Calculated properties

r2SCAN+rVV10 predicts that gold (111)/titanium nitride (110) (rock salt structure) has a separation work of 2.32 J/m2, a Wad (capped at 2γ_metal) of 2.32 J/m2, a contact angle (CA) of 26 deg and a film–substrate separation of 2.40 Å.